With GGA-PBE, we obtain for TaNb2P3 (space group P-6m2) a unit cell volume (6 atoms) of 96.03 Å³.

With PET-OMAD-S (machine-learned potential), we obtain for Ge3As4 (space group P-43m) a unit-cell volume (7 atoms) of 158.7 Å³ and a volume per atom of 22.67 Å³.